{"formula": "Al2Ga2Zn5", "sg": "Imma", "xc": "DFT-r2SCAN", "volume [A^3/atom]": 16.2}
{"formula": "Sc4Pd7Ge6", "sg": "Im-3m", "xc": "DFT-r2SCAN", "volume [A^3/atom]": 16.6}